Computed values

Formula; Space group; System; Theory; Remark; Result
CaTe2O5; P21/c, No. 14; antisite Te on the Ca sublattice (TeCa); r2SCAN with HSE06 band edges; further charges may be stable; "(+4/+2) charge transition level above the VBM 0.98 eV; (+4/+2) charge transition level below the CBM 3.74 eV; (+2/0) charge transition level above the VBM 2.76 eV; (+2/0) charge transition level below the CBM 1.96 eV; (0/-1) charge transition level above the VBM 3.36 eV; (0/-1) charge transition level below the CBM 1.36 eV"
high-pressure clinoenstatite (MgSiO3); -; native Si interstitial (Si_i); hybrid DFT (HSE06); -; "(+4/+3) charge transition level above the VBM 2.40 eV; (+4/+3) charge transition level below the CBM 4.24 eV; (+3/+2) charge transition level above the VBM 3.33 eV; (+3/+2) charge transition level below the CBM 3.31 eV; (+2/0) charge transition level above the VBM 4.31 eV; (+2/0) charge transition level below the CBM 2.33 eV"
SiSeS; Cmmm, No. 65; F-on-Se substitution (FSe); hybrid DFT (HSE06); -; "(+1/0) charge transition level above the VBM 1.27 eV; (+1/0) charge transition level below the CBM 1.77 eV; (0/-1) charge transition level above the VBM 2.18 eV; (0/-1) charge transition level below the CBM 0.86 eV"
triclinic CaGe2O5; -; Ca vacancy (VCa); r2SCAN with HSE06 band edges; -; "(+2/+1) charge transition level above the VBM 0.31 eV; (+2/+1) charge transition level below the CBM 4.31 eV; (-1/-2) charge transition level above the VBM 1.64 eV; (-1/-2) charge transition level below the CBM 2.98 eV"
Cu2Al2TeSe3; C2; Al on Cu's site; hybrid DFT (HSE06); -; "(+2/0) charge transition level above the VBM 1.29 eV; (+2/0) charge transition level below the CBM 0.80 eV"
ordered GaSb0.75As0.25; P-43m, No. 215; antisite As on the Ga sublattice (AsGa); hybrid DFT (HSE06); further charges may be stable; "(+2/+1) charge transition level above the VBM 0.10 eV; (+2/+1) charge transition level below the CBM 0.37 eV; (+1/0) charge transition level above the VBM 0.42 eV; (+1/0) charge transition level below the CBM 0.05 eV"
CaAcAgTe3; P21/m, No. 11; Sr-on-Ag substitution (SrAg); hybrid DFT (HSE06); -; "(+1/0) charge transition level above the VBM 1.45 eV; (+1/0) charge transition level below the CBM 0.03 eV"
tetragonal BaTiO3; P4mm, No. 99; Ru-on-Ba substitution (RuBa); DD-RSH-CAM; "further charges may be stable; By its imaginary polar vibration the perfect crystal would distort at 0 K, and these numbers are for the undistorted form"; "(0/-1) charge transition level above the VBM 3.53 eV; (0/-1) charge transition level below the CBM 0.81 eV; (-1/-2) charge transition level above the VBM 4.17 eV; (-1/-2) charge transition level below the CBM 0.17 eV"
amorphous HfSiO4; -; Ta on Hf's site, mean over sites; hybrid DFT (HSE06); "this method failed its lab check; a learned potential made the glass"; "(+1/0) charge transition level above the VBM 4.52 eV; (+1/0) charge transition level below the CBM 1.42 eV; (0/-1) charge transition level above the VBM 5.06 eV; (0/-1) charge transition level below the CBM 0.88 eV; (+1/-1) charge transition level above the VBM 4.79 eV; (+1/-1) charge transition level below the CBM 1.15 eV"
4H-SiC; P63mc; B on C's site next to interstitial O; DFT (r2SCAN); -; "(+2/+1) charge transition level above the VBM -0.19 eV; (+1/-1) charge transition level above the VBM 1.43 eV"
InAsS3; Cmc21, No. 36; Gd-on-In substitution (GdIn); r2SCAN+rVV10 with HSE06 band edges; 4f levels left out; "(0/-2) charge transition level above the VBM 1.42 eV; (0/-2) charge transition level below the CBM 0.08 eV"
AgCuZnSiTe4; I-4, No. 82; Al-on-Si substitution (AlSi); hybrid DFT (HSE06); -; "(0/-1) charge transition level above the VBM 0.04 eV; (0/-1) charge transition level below the CBM 0.94 eV"
alpha-quartz GeO2; P3121, No. 152; Al-on-Ge substitution (AlGe); PBE0; -; "(+1/0) charge transition level above the VBM 0.91 eV; (0/-1) charge transition level above the VBM 1.84 eV"
Sr2ZrO4; Pbam, No. 55; O vacancy (VO), 4g (0.21, 0.05, 0); DD-RSH-CAM; further charges may be stable; "(+2/+1) charge transition level above the VBM 4.17 eV; (+2/+1) charge transition level below the CBM 2.38 eV; (+1/0) charge transition level above the VBM 5.13 eV; (+1/0) charge transition level below the CBM 1.42 eV"
K3Cd2SbO6; C2/m, No. 12; antisite Sb on the Cd sublattice (SbCd); r2SCAN with HSE06 band edges; further charges may be stable; "(+3/+1) charge transition level above the VBM 2.01 eV; (+3/+1) charge transition level below the CBM 1.32 eV"
Ba2OTe; P4/nmm, No. 129; native Te interstitial (Te_i); hybrid DFT (HSE06); further charges may be stable; "(+2/+1) charge transition level above the VBM 0.46 eV; (+2/+1) charge transition level below the CBM 2.15 eV; (+1/0) charge transition level above the VBM 0.58 eV; (+1/0) charge transition level below the CBM 2.02 eV; (0/-2) charge transition level above the VBM 2.33 eV; (0/-2) charge transition level below the CBM 0.27 eV"